- Mg<sub>4</sub>Se<sub>3</sub>S (Pm-3m): PET-OMat-S (machine-learned potential) volume of the conventional unit cell 161.3 Å³, number of atoms in the cell 8
- YCu<sub>2</sub>F<sub>6</sub> (C2/m): r2SCAN volume of the conventional unit cell (18 atoms) 243.7 Å³
- Zn<sub>2</sub>SnSiN<sub>4</sub> (Pc): r2SCAN volume of the conventional unit cell 188.5 Å³, number of atoms in the cell 16
- LiSn<sub>2</sub>As<sub>2</sub> (R-3m): rev-vdW-DF2 volume of the conventional unit cell (hexagonal axes) 367.2 Å³, number of formula units Z 3
- LaInOSe<sub>2</sub> (Aem2): SevenNet-0+D3(BJ) (machine-learned potential) volume of the conventional unit cell (20 atoms) 447.5 Å³
- zincblende SiGe: GFN1-xTB (tight binding) volume of the conventional unit cell (8 atoms) 185.1 Å³
- Cs<sub>2</sub>Rb<sub>2</sub>P<sub>2</sub>O<sub>7</sub> (C2/m): r2SCAN volume of the conventional unit cell (26 atoms) 493.0 Å³, volume per atom 18.96 Å³
- GeSnAs2 (R3m): PET-OMat-S+D3(BJ) (machine-learned potential) volume of the conventional unit cell (hexagonal axes) 353.8 Å³, number of formula units Z 3, volume per atom 29.48 Å³